Computed values

LaBP2 (I-42d, no. 122) by HSE06+D3 -> magnetic moment per formula unit 0.00 μB
Ta2Co2In (P4/mbm, no. 127) by r2SCAN -> total magnetic moment 0.00 μB per formula unit
Ca2CoFeO5 (Ima2) by r2SCAN+U -> total magnetic moment per formula unit 0.00 μB
magnesium difluoride (P-62m, no. 189) by r2SCAN -> magnetic moment per formula unit 0.00 μB
yttrium hafnate (Cm, no. 8) by r2SCAN -> magnetic moment 0.00 μB/formula unit
Ga2Ge (C2, no. 5) by r2SCAN -> net moment m per formula unit 0.00 μ_B
MnTiTe2 (R-3m, no. 166) by r2SCAN -> magnetic moment 0.00 μB per formula unit
silicon monophosphide (P4_2/m, no. 84) by r2SCAN -> total magnetic moment per formula unit 0.00 μB
SrEuAg2Cu2Ge4 (C222, no. 21) by HSE06 (remark: another spin order may be lower) -> net magnetic moment 6.95 μB per formula unit
Gd2Mn2C3 (C2/m, no. 12) by r2SCAN (remark: the magnetic order is undecided) -> total spin moment 0.00 μB/formula unit
TaRhSn (P-62m) by r2SCAN -> total spin moment per formula unit 0.00 μB
MnAl6Sn2 (P-62m, no. 189) by WC -> net moment m per formula unit 0.49 μ_B
vanadium(IV) selenide (P-3m1, no. 164) by LDA (remark: doubtful) -> total magnetic moment 0.00 μB/formula unit
diiridium trioxide (Imma, no. 74) by r2SCAN -> net moment 0.00 μB/formula unit
Yb2FeC4 (Ibam, no. 72) by r2SCAN -> magnetic moment 0.00 μB/formula unit
BaPd2F11 (I4/mcm) by r2SCAN -> net moment m per formula unit 1.00 μ_B
Ba4Ru3O10 (Cmce, no. 64) by LDA -> total spin moment per formula unit 0.69 μB
Ti2TaSb (P4/mmm) by r2SCAN -> total magnetic moment 0.29 μB per formula unit
Tl6SiCS7 (R3, no. 146) by r2SCAN+rVV10 -> total spin moment per formula unit 0.00 μB
hexagonal FeInO3 (P63/mmc) by r2SCAN+U -> net moment per formula unit 0.00 μB
PmErCl6 (P-6) by r2SCAN (remark: 4f moments left out) -> net magnetisation 0.00 μB per formula unit
RbSi2As2 (C2/m, no. 12) by r2SCAN -> net magnetisation 0.00 μB per formula unit
LuB3 (Amm2) by r2SCAN -> net moment per formula unit 0.00 μB
Li2PNS2 (Cmc2_1, no. 36) by r2SCAN -> total spin moment 0.00 μB per formula unit
C40 vanadium disilicide by rev-vdW-DF2 -> magnetic moment 0.00 μB/formula unit
La5GeTe4 (I4/m, no. 87) by r2SCAN+rVV10 -> magnetic moment 0.00 μB/formula unit
Ta3CN (Cmcm) by r2SCAN+rVV10 -> total magnetic moment 0.00 μB per formula unit
cubic double perovskite strontium nickel molybdate by HSE06 (remark: other calculations of this phase find no net moment) -> net magnetic moment 2.0 μB per formula unit
ScTaN (P4/nmm) by HSEsol -> total spin moment 0.00 μB per formula unit
WVS4 (P-6m2) by PBE (remark: another spin order may be lower) -> magnetic moment per formula unit 0.77 μB
TiSnO2 (Cmc21) by r2SCAN+U+rVV10 (remark: the magnetic order is undecided) -> net magnetic moment 0.0 μB per formula unit
LiBF4 (I41/a) by r2SCAN+rVV10 -> net moment 0.00 μB/formula unit